Calculated properties

Formula & Symmetry & Method & Result \\
\hline
orthorhombic ScHfPt$_{2}$ & Cmcm & r²SCAN & bare intraband plasma frequency ħω_p 4.11 eV; unscreened plasma energy (minimum over polarisation directions) 2.13 eV; lowest plasmon energy 13.20 eV; −ε$_{1}$/ε$_{2}$ at 633 nm 0.41; solar absorptance of an opaque sample 42 %; luminous transmittance T$_{lum}$ for a 10 nm thin film 33 % \\
cubic MgPd$_{3}$H & Pm$\bar{3}$m & r²SCAN & bare intraband plasma frequency ħω_p 5.30 eV; lowest plasmon energy 16.99 eV; solar absorptance of an opaque sample 43 %; luminous transmittance T$_{lum}$ for a 10 nm thin film 24 %; average imaginary part of the interband relative permittivity (800–2500 nm) 14 \\
DyRh3B & Pm-3m & r²SCAN & bare intraband plasma frequency ħω_p 3.68 eV; lowest plasmon energy 13.63 eV; solar absorptance of an opaque sample 48 %; luminous transmittance T$_{lum}$ for a 10 nm thin film 16 %; average imaginary part of the interband relative permittivity (800–2500 nm) 14 \\
Ag2InAl & C2/m & r²SCAN & bare intraband plasma frequency ħω_p 8.14 eV; unscreened plasma energy (minimum over polarisation directions) 6.87 eV; lowest plasmon energy 9.92 eV; −ε$_{1}$/ε$_{2}$ at 633 nm 1.0; solar absorptance of an opaque sample 20 %; luminous transmittance T$_{lum}$ for a 10 nm thin film 21 % \\
tetragonal La$_{2}$CoGa$_{10}$ & I4/mmm & r²SCAN & bare intraband plasma frequency ħω_p 3.59 eV; unscreened plasma energy (minimum over polarisation directions) 2.58 eV; lowest plasmon energy 14.05 eV; −ε$_{1}$/ε$_{2}$ at 633 nm 0.22; solar absorptance of an opaque sample 38 %; luminous transmittance T$_{lum}$ for a 10 nm thin film 16 % \\
hexagonal YPd$_{3}$ & P6$_{3}$/mmc & r²SCAN & bare intraband plasma frequency ħω_p 3.87 eV; unscreened plasma energy (minimum over polarisation directions) 3.58 eV; lowest plasmon energy 9.86 eV; solar absorptance of an opaque sample 48 %; luminous transmittance T$_{lum}$ for a 10 nm thin film 24 %; width of the energy range where the principal components of Re ε differ in sign 0.00 eV \\
BiIn2Te3 & Immm & r2SCAN+rVV10 & bare intraband plasma frequency ħω_p 4.32 eV; unscreened plasma energy (minimum over polarisation directions) 3.99 eV; lowest plasmon energy 14.48 eV; −ε$_{1}$/ε$_{2}$ at 633 nm 0.16; solar absorptance of an opaque sample 36 %; luminous transmittance T$_{lum}$ for a 10 nm thin film 18 % \\
monoclinic Cu$_{2}$Au$_{4}$Zn$_{3}$ & C2/m & r²SCAN & bare intraband plasma frequency ħω_p 7.81 eV; unscreened plasma energy (minimum over polarisation directions) 7.13 eV; −ε$_{1}$/ε$_{2}$ at 633 nm 2.2; solar absorptance of an opaque sample 21 %; luminous transmittance T$_{lum}$ for a 10 nm thin film 40 %; width of the energy range where the principal components of Re ε differ in sign 0.00 eV \\